DFT results

With r2SCAN meta-GGA, we obtain for NbNiCuAl (space group F-43m, cubic) a computed E_g of 0.00 eV.
With r2SCAN meta-GGA, we obtain for Cs2KErF6 (space group I4/m, tetragonal) an enthalpy of formation of -3.63 eV atom⁻¹.
With r2SCAN meta-GGA, we obtain for Ag5TeO5 (space group C2/m, monoclinic) a computed band gap including spin-orbit coupling of 0.00 eV.
Calculations on IrPt3Rh4 (space group R-3m) (at 3 GPa) with HSE03 yield a D(E) averaged from about 0.2 eV below to about 0.2 eV above E_F of 1.238 states/eV per atom.
With r2SCAN+rVV10 with HSE06 band edges, we obtain for WC-type MoP (10-10)/mullite-type Bi2Al4O9 (100) (remark: this method failed a lab check: a barrier's change between two metals on one substrate) an electron barrier height of 2.84 eV and a hole barrier height of 1.02 eV.
With r2SCAN with HSE06 band edges, we obtain for a Li atom occupying a Sr lattice site in SrSc2S4 (space group Pnma, orthorhombic) (remark: further charges may be stable) a (0/−) thermodynamic transition level above the valence band edge of 0.10 eV and a (0/−) thermodynamic transition level below the conduction band edge of 2.24 eV.
Calculations on TiAuB (space group Cmcm, orthorhombic) with BEEF-vdW yield an enthalpy of formation of -0.63 eV atom⁻¹.
Calculations on BaPtIn5 (space group P4/mmm) with r2SCAN meta-GGA yield a ⟨V_Bader⟩(Ba) of 25.2 Å3, a ⟨V_Bader⟩(Pt) of 26.5 Å3 and a ⟨V_Bader⟩(In) of 26.5 Å3.
Calculations on K4ZnU3N8 (space group R-3m) with r2SCAN with spin–orbit coupling yield a hole-band spin splitting of 0.00 meV, a spin-splitting parameter α of the valence band of 0.00 eV Å, a conduction-band spin splitting of 0.00 meV and a spin-splitting coefficient α_CB of 0.00 eV Å.
With r2SCAN meta-GGA, we obtain for Cu2SiSeS2 (space group Imm2, orthorhombic) an E_above_hull of 5 meV/atom, a crystal binding energy relative to isolated atoms of 3.97 eV atom⁻¹ and a density of 4.45 g/cm3.
Calculations on Ba2GdInSe5 (space group Cmc21, orthorhombic) (evaluated at temperature T = 300 K) with r2SCAN+rVV10 yield a cubic-to-harmonic force ratio in percent at classical thermal displacements of 20, a percentage contribution of four-phonon processes to the scattering of heat-carrying phonons of 7 and a percentage of lattice thermal conductivity from wave-like tunnelling of 7.
With r2SCAN meta-GGA, we obtain for Ti6IrPt (space group Pm-3) a modulus of rigidity of 58.6 GPa, a modulus of elasticity in tension of 158 GPa, a Poisson's coefficient ν of 0.35, a density of 8.86 g/cm3, an incompressibility K of 170 GPa and a universal anisotropy of 0.36.
With r2SCAN+rVV10, we obtain for Cs2TeI4Cl2 (space group I4/mmm, tetragonal) an iodine 5p band centre (filled states only, valence band top at zero) of -1.37 eV, a per-atom electron population of the occupied Cl(3p) states of 5.5 and a chlorine 3p band centre (filled states only, valence band top at zero) of -2.33 eV.
Calculations on Li4Pt (space group I4/m) with r2SCAN meta-GGA yield an enthalpy of formation of -0.35 eV atom⁻¹.
With r2SCAN meta-GGA, we obtain for Ti3Cu4Zn (space group P4/mmm) a saturation magnetic polarisation J_s of 0.25 T and a Fermi-level spin polarization of 26 %.
Calculations on TbAl4 (space group Imma, orthorhombic) with r2SCAN meta-GGA yield a second-order elastic constant C44 of 53.7 GPa, a second-order elastic constant C55 of 50.7 GPa and a second-order elastic constant C66 of 69.6 GPa.